DFT results

crystal; symmetry; system; experiment; method; remark; result
Sr2WN3; C2/c; -; -; r2SCAN; -; "tungsten 5d occupation number per atom 3.8; centre of gravity of the occupied W 5d states with respect to the Fermi energy -4.90 eV; nitrogen 2p occupation number per atom 4.4; centre of gravity of the occupied N 2p states with respect to the Fermi energy -3.95 eV"
Al3BN4; Pmn21, #31; -; -; r2SCAN; -; "optical permittivity ε_opt 4.40; lowest zone-centre optical mode frequency 251 cm-1; highest phonon frequency at Γ with the non-analytical term correction 1012 cm-1"
Ce2N2Se; P-3m1, #164; -3% biaxial strain in the (0001) plane; -; PBEsol; -; lowest q = 0 optical phonon frequency ν_opt (minus sign if imaginary) 121.9 cm-1
Ta3NbCo4Ge4; P-43m; +1% uniaxial strain along [110]; -; r2SCAN; without LO-TO splitting; ω_max(Γ) 318 cm-1
Sr2CaGa2Ge2; Immm, #71; -; -; r2SCAN; -; "unsigned quadrupole coupling constant (QCC) of Ca 1.26 MHz; max. NQR freq. (Ca) 0.267 MHz; principal EFG component V_zz at the Ga site -3.87 ×10²¹ V/m²; asymmetry parameter η of the Ga EFG tensor 0.45; unsigned quadrupole coupling constant (QCC) of Ga 16.0 MHz; max. NQR freq. (Ga) 8.27 MHz"
SrSe2F10; C2/c, #15; -; -; HSE06; -; "optical permittivity ε_opt 2.45; refr. index 1.57; double refraction 0.103; electronic zero-frequency reflectivity R(0) 0.049; electronic polarisability 13.2 Å³ per formula unit"
magnesium manganite; Cm, #8; (110) facet, terminated by a half-occupied layer of Mn over Mg, from the bulk band edges; -; r2SCAN+U; -; surface electron affinity χ 2.9 eV
Nb3SeI4Br3; P3m1; -; -; r2SCAN+rVV10; -; "E above hull 0.0 meV/atom; cohesive energy (E_coh) 3.95 eV atom⁻¹; volumetric mass density 5.73 g/cm³; formation energy per atom including spin-orbit coupling -0.918 eV atom⁻¹"
La2Pd4GeAs3; P-4m2, #115; -; -; r2SCAN; -; product of resistivity and electron mean free path along the least favourable axis 43.2 ×10⁻¹⁶ Ω m²
cesium hexachloroniobate(V); R-3m, #166; -; -; DD-r2SCANH; -; computed smallest valence-to-conduction band gap at the same k-point 4.777 eV
La3GdO4Br4; P4mm, #99; -; -; r2SCAN; -; "principal EFG component V_zz at the Gd site 19.5 ×10²¹ V/m²; asymmetry parameter η of the Gd EFG tensor 0.00; unsigned quadrupole coupling constant (QCC) of Gd 600 MHz; max. NQR freq. (Gd) 300 MHz"
Al3N2As; P3m1, #156; neutral vacancy on the aluminum sublattice (VAl) (site 6 of 6), 36-atom cell, from the pure elements; -; mBEEF; doubtful: it includes the strain energy of another functional's geometry; ΔE_f 2.0 eV
Ag9BS6; P1, #1; -; -; r2SCAN; -; "elastic constant C11 74.7 GPa; elastic constant C12 47.2 GPa; elastic constant C13 44.5 GPa; elastic constant C22 86.5 GPa; elastic constant C23 48.5 GPa; elastic constant C33 75.9 GPa"
ScNb4C4; I4/m; -; -; r2SCAN; -; "ε_2^inter(3 eV) 11; ε_2^inter(5 eV) 9.5"
LiY2C3O9F; P-6m2, #187; -; -; PBEsol; doubtful; effective mass of electrons 1.81 m_0
CsAgSe4; P212121, #19; -; -; r2SCAN; -; "orientationally averaged static dielectric constant ε(0) 8.7; mean polar phonon frequency 10 meV; average phonon energy 14 meV"
MgZrSb; I4/mmm, #139; -; -; r2SCAN; -; "reflectance at 450 nm 39 %; reflectance at 550 nm 39 %; reflectance at 633 nm 35 %; reflectance at 650 nm 37 %"
PtSi2P2; C2/c; (010) surface; -; r2SCAN; -; surface energy 1.2 J m⁻²
Co2RhSe6; C2/m, #12; -; -; r2SCAN; -; "unscreened free-carrier plasma energy ħω_p 2.13 eV; minimum principal-axis bare plasma energy ħω_p,min 1.06 eV; lowest plasmon energy 21.59 eV; opaque-surface solar absorptance α_sol 50 %; T_lum (film thickness 10 nm) 18 %; hyperbolic spectral bandwidth Δ(ħω) 0.07 eV"
cubic Laves phase PrMg2; -; -; -; r2SCAN; -; "ε_2^inter(0.5 eV) 94; ε_2^inter(0.75 eV) 56; ε_2^inter(1 eV) 44; ε_2^inter(1.25 eV) 31; ε_2^inter(1.5 eV) 19; ε_2^inter(2 eV) 12"
ordered Ga0.5Al0.5N; P3m1, #156; -; -; r2SCAN; -; "maximum longitudinal piezoelectric coefficient e_33* 1.03 C m⁻²; maximum longitudinal piezoelectric coefficient d_33* 3.3 pC/N; maximum shear piezoelectric charge constant 4.5 pC/N; absolute hydrostatic piezoelectric constant d_h 0.2 pC/N; maximum longitudinal g coefficient 36.5 mV m/N; largest electromechanical coupling k_t² 3.0 %"
YWB4; Pbam, #55; -; -; r2SCAN+rVV10; -; bulk modulus 232 GPa
P42/mnm MnF2(100) on I4/mmm K2MgH4(001); -; -; -; r2SCAN+rVV10 with HSE06 band edges; -; "barrier height for holes going from the film to the substrate -1.65 eV; barrier height for electrons going from the substrate to the film -1.43 eV"
sodium iodide; Fm-3m, #225; -; longitudinal speed of sound 2.72 km/s (298 K), transverse speed of sound 1.518 km/s (NaCl structure, polycrystal, derived from elastic constants and density, VRH average), Debye temperature 164 K (calorimetric, near 0 K, from T^3 law); optB86b-vdW; -; "longitudinal sound velocity 2.86 km s⁻¹; transverse speed of sound 1.64 km s⁻¹; Debye temperature (Θ_D) 166 K"